| Compound | Space group | System | Theory | Remark | Work function [eV] |
|---|---|---|---|---|---|
| In4Sr | I4/mmm, #139 | (101) surface, terminated by half a layer of Sr, with In beneath | r2SCAN | - | 3.21 |
| CrB-type strontium monosilicide | Cmcm, #63 | (001) surface, terminated by half a layer of SrSi, with SrSi beneath | r2SCAN | - | 2.79 |
| CoGe2Ni | Pmn2_1, #31 | (010) surface, slab thickness = 5.3 Å | PBEsol | - | 4.73 |
| La12Ni6Zn | Im-3 | (211) surface, no spin | r2SCAN | - | 2.68 |
| TlCrTe2 | P-3m1 | (0001) surface, ending in half a plane of Tl over Te | r2SCAN+rVV10 | - | 3.39 |
| Li6Ba2Mg | C2/m | (110) surface | r2SCAN+rVV10 | - | 2.46 |
| Ba2C5Ca2Ni3 | C2/m, #12 | (20-1) surface, terminated by half a layer of NiC, with Ba beneath | r2SCAN | - | 2.65 |
| TiZnZr4 | P4/mmm, #123 | (101) surface, slab thickness = 12.0 Å | WC | - | 2.91 |
| Cu3Au-type Cu3Pd | - | (221) surface | r2SCAN | - | 4.61 |
| Ti2VAl | Cmcm | (111) surface | r2SCAN | - | 3.78 |
| IrPt3 | P4/nmm, #129 | (100) surface, slab thickness = 8.2 Å | HSEsol | - | 5.45 |
| Cu2GdSn2 | P4/nmm, #129 | (100) surface, Cu2GdSn2-terminated, with Cu2GdSn2 beneath | r2SCAN | - | 4.22 |
| CoMn4O8 | C2/m, #12 | (001) surface, terminated by half a layer of Mn, with 4 O beneath | r2SCAN | - | 3.79 |
| TiIr2In | P4/mmm | (110) surface, 6.3 Å film | HSE06 | - | 4.54 |
| Au4Cu | I4/m, #87 | (100) surface, slab thickness = 9.6 Å | vdW-DF-cx | - | 5.00 |
| Al3Be | Pm-3m, #221 | (210) surface | PBEsol | - | 4.28 |
| Mg3Ga | - | (111) film, about 12 Å thick, with In for the outermost Ga | MVS | doubtful: the run may have ended in a false, metastable or unconverged electronic or spin state | 3.78 |
| BiSr2 | I4/mmm, #139 | (103) surface, Sr-terminated, with Sr and Bi beneath | r2SCAN+rVV10 | - | 2.74 |
| GeTi2 | P6_3/mmc, #194 | (10-10) surface, slab thickness = 11.6 Å | r2SCAN+D3(BJ)+SOC | - | 4.13 |
| Ti4WRu3 | P4/mmm | (110) surface, 6.5 Å film | r2SCAN+rVV10 | - | 4.72 |
| Ca2InIr2 | Immm, #71 | (011) surface, terminated by half a layer of In, with CaIr beneath | r2SCAN | - | 3.56 |
| AlCTa3 | Cmcm, #63 | (011) surface | PBEsol | - | 4.23 |
| IrLa4O7 | C2/m, #12 | (100) surface | r2SCAN | - | 1.36 |
| Ir2MgSn2 | P-3m1, #164 | (0001) surface, slab thickness = 10.8 Å | r2SCAN | - | 4.69 |
| AuY2Zn | Fm-3m, #225 | (110) surface, slab thickness = 10.0 Å | LDA | - | 3.65 |
| MnS2 | R-3m | sheet, 4 layers | vdW-DF2 | - | 6.19 |
| AgAu2SrZn2 | P-3m1, #164 | (11-20) surface, slab thickness = 8.9 Å | optPBE-vdW | - | 3.94 |
| Pt3Al2Si4 | P-3m1 | (0001) surface | r2SCAN | - | 4.89 |
| Pd2PbBi | Cm | (001) surface, ending in Bi over Pd | r2SCAN | - | 4.22 |
| CuRhZr | Cmcm, #63 | (130) surface | r2SCAN | - | 3.98 |
| BiSn3Se6 | P21/m | (001) surface, ending in SnSe over SnSe2 | r2SCAN+rVV10 | - | 4.83 |
| C2MoTi2 | C2/m, #12 | (20-1) surface, Mo-terminated, with Ti2C2 beneath | r2SCAN | - | 3.96 |